Experiment gives MnPO4 (purpurite, Pnma) a density of 3.4 g/cm³.
Task: estimate the r²SCAN+U+rVV10 result for manganese(III) phosphate (space group C2/c).
Answer: crystallographic density Dx 3.33 g/cm³

Q: What does r²SCAN+rVV10 give for Ba2IrVS6 (space group P-3m1)?
A: The crystallographic density Dx is 5.35 g/cm³, the ΔE vs. competing phases is 62 meV per atom and the E_coh is 4.99 eV atom⁻¹.

Q: What does r²SCAN+rVV10 give for Tl3HgTeO5 (space group P-1)?
A: The crystallographic density Dx is 8.88 g/cm³ and the E_coh is 3.32 eV atom⁻¹.

Task: estimate the r²SCAN result for WIrPt (space group Pnma).
Answer: crystallographic density Dx 21.19 g/cm³, ΔE vs. competing phases 75 meV per atom, E_coh 7.21 eV atom⁻¹ and N(EF) 0.69 per eV per atom

Task: estimate the r²SCAN result for half-Heusler TiIrSb (space group F-43m).
Answer: crystallographic density Dx 10.40 g/cm³, ΔE vs. competing phases -230 meV per atom and E_coh 5.72 eV atom⁻¹

Q: What does r²SCAN+rVV10 give for Zn4TlAs3 (space group P4/mmm)?
A: The crystallographic density Dx is 6.82 g/cm³, the ΔE vs. competing phases is 15 meV per atom and the E_coh is 2.45 eV atom⁻¹.

Q: What does r²SCAN give for WFe4Al2Si (space group P4/mmm)?
A: The crystallographic density Dx is 8.88 g/cm³, the E_coh is 4.99 eV atom⁻¹ and the N(EF) is 0.04 per eV per atom.

Q: What does r²SCAN give for MgPd2Sn (space group I4/mmm)?
A: The crystallographic density Dx is 8.83 g/cm³, the ΔE vs. competing phases is 11 meV per atom, the E_coh is 3.95 eV atom⁻¹ and the N(EF) is 0.29 per eV per atom.